Computed values

We ran r²SCAN+rVV10 (on a learned potential's structures, which DFT didn't relax again where its forces were small, with any size correction from that potential's own relaxations) on YSn2O3Cl (P4/nmm, no. 129) and found that its diffusion barrier of oxygen vacancies along the easiest route is 0.34 eV.